Within DFT-PBEsol, D022 Al3Ta (ε_biax = -3.6% in the (110) plane, all other strains zero) (remark: doubtful) is found to have a λ_e-ph of 0.096 and an electron mean free path at 300 K of 41.82 nm.
Within DFT-PBEsol, 3C-Ag ([110], [001] shear strain component = +3%) is found to have a λ_e-ph of 0.122 and an electron mean free path at 300 K of 52.49 nm. Experimentally, unstrained Ag (Fm-3m) has an electron–phonon coupling constant of 0.1 (empirical, from tunnelling, Tc and specific heat).